formula, symmetry, system, theory, lowest optical phonon at the zone centre (negative if imaginary) [cm⁻¹]
tetragonal ZnAl2S4, No. 111, -, HSE06, 116.4
hexagonal YNbN2, No. 194, +1.5% isotropic strain within the (0001) plane, HSE06, 116.2
BeS, P-3m1, -2% biaxial strain in the (0001) plane, PBEsol+D3(BJ), 170.0
tetragonal CrRh, No. 123, -, HSE06, 160.8